First-principles data

We ran LDA on Ni6PSn2 (space group P-62m) and found that its conventional cell volume is 112.6 Å³ and its number of formula units Z is 1.